First-principles data

[r²SCAN + SOC] tetragonal SnZnCu2S4 [I-42m, #121], free carriers (electrons) (remark: The undoped crystal's own electrons and holes change the coefficient by 10 μV/K or more up to 10¹⁸ per cm³ at 600 K and up to 10¹⁹ at 900 K, and the second set's often at heavier doping and lower temperature too. Those values hang on the gap, and on giving electrons and holes the same relaxation time. r2SCAN usually makes a gap too narrow. HSE06 gives these bands a gap of 1.16 eV): highest power factor over relaxation time (with a coefficient of at least 100 microvolt per K, 300 K) = 1.2 ×10¹⁰ W/(m K² s), highest power factor over relaxation time (with a coefficient of at least 100 microvolt per K, 600 K) = 4.4 ×10¹⁰ W/(m K² s), highest power factor over relaxation time (with a coefficient of at least 100 microvolt per K, 900 K) = 23 ×10¹⁰ W/(m K² s)
[HSE06 + SOC] tetragonal Sn2InBr5 [I4/mcm, #140], holes: highest power factor over relaxation time (300 K) = 22 ×10¹⁰ W/(m K² s), highest power factor over relaxation time (600 K) = 33 ×10¹⁰ W/(m K² s), highest power factor over relaxation time (900 K) = 35 ×10¹⁰ W/(m K² s)
[r²SCAN + SOC] B2O3-I, free carriers (electrons): highest power factor over relaxation time (300 K) = 10 ×10¹⁰ W/(m K² s), highest power factor over relaxation time (600 K) = 25 ×10¹⁰ W/(m K² s), highest power factor over relaxation time (900 K) = 38 ×10¹⁰ W/(m K² s)
[r²SCAN + SOC] antifluorite Na2O, free carriers (electrons): highest power factor over relaxation time (300 K) = 2.5 ×10¹⁰ W/(m K² s), highest power factor over relaxation time (600 K) = 6.9 ×10¹⁰ W/(m K² s), highest power factor over relaxation time (900 K) = 13 ×10¹⁰ W/(m K² s)
[r²SCAN + SOC] trigonal BaAs2O6 [P-31m, #162], free carriers (electrons): highest power factor over relaxation time (300 K) = 2.9 ×10¹⁰ W/(m K² s), highest power factor over relaxation time (600 K) = 7.8 ×10¹⁰ W/(m K² s), highest power factor over relaxation time (900 K) = 14 ×10¹⁰ W/(m K² s)
[r²SCAN + SOC] cubic Cd3MgTe4 [P-43m, #215], holes: highest power factor over relaxation time (300 K) = 6.5 ×10¹⁰ W/(m K² s), highest power factor over relaxation time (600 K) = 19 ×10¹⁰ W/(m K² s), highest power factor over relaxation time (900 K) = 36 ×10¹⁰ W/(m K² s)
[r²SCAN + SOC] Sr4Bi2O [P21/m], holes (remark: The undoped crystal's own electrons and holes change the coefficient by 10 μV/K or more up to 10¹⁹ per cm³ at 600 K and up to 10²⁰ at 900 K, and the second set's often at heavier doping and lower temperature too. Those values, of which some even have their sign reversed, hang on the gap, and on giving electrons and holes the same relaxation time. r2SCAN usually makes a gap too narrow. HSE06 gives these bands a gap of 0.14 eV): highest power factor over relaxation time (with a coefficient of at least 100 microvolt per K, 300 K) = 3.1 ×10¹⁰ W/(m K² s)
[r²SCAN + SOC] trigonal Ge3Te2Se [P3m1, #156], free carriers (electrons) (remark: The undoped crystal's own electrons and holes change the coefficient by 10 μV/K or more up to 10¹⁸ per cm³ at 600 K and up to 10¹⁹ at 900 K, and the second set's often at heavier doping and lower temperature too. Those values hang on the gap, and on giving electrons and holes the same relaxation time. r2SCAN usually makes a gap too narrow. HSE06 gives these bands a gap of 0.57 eV): highest power factor over relaxation time (600 K) = 140 ×10¹⁰ W/(m K² s)
[HSE06 + SOC] SrAg6F8 [R-3], holes (remark: The holes are so heavy that they may hop rather than move in bands, which the calculation assumes): highest power factor over relaxation time (300 K) = 2.6 ×10¹⁰ W/(m K² s), highest power factor over relaxation time (600 K) = 4.1 ×10¹⁰ W/(m K² s), highest power factor over relaxation time (900 K) = 5.3 ×10¹⁰ W/(m K² s)
[r²SCAN + SOC] trigonal Cu2SrGeS4 [P3221, #154], free carriers (electrons): highest power factor over relaxation time (300 K) = 7.9 ×10¹⁰ W/(m K² s), highest power factor over relaxation time (600 K) = 18 ×10¹⁰ W/(m K² s), highest power factor over relaxation time (900 K) = 24 ×10¹⁰ W/(m K² s)
[r²SCAN + SOC] rhombohedral K4RuN6O12 [R-3, #148], free carriers (electrons) (remark: The electrons are so heavy that they may hop rather than move in bands, which the calculation assumes): highest power factor over relaxation time (300 K) = 5.7 ×10¹⁰ W/(m K² s), highest power factor over relaxation time (600 K) = 5.1 ×10¹⁰ W/(m K² s), highest power factor over relaxation time (900 K) = 3.9 ×10¹⁰ W/(m K² s)
[r²SCAN + SOC] CdCl2-type CdBr2, free carriers (electrons): highest power factor over relaxation time (with a coefficient of at least 100 microvolt per K, 600 K) = 6.1 ×10¹⁰ W/(m K² s), highest power factor over relaxation time (with a coefficient of at least 100 microvolt per K, 900 K) = 17 ×10¹⁰ W/(m K² s)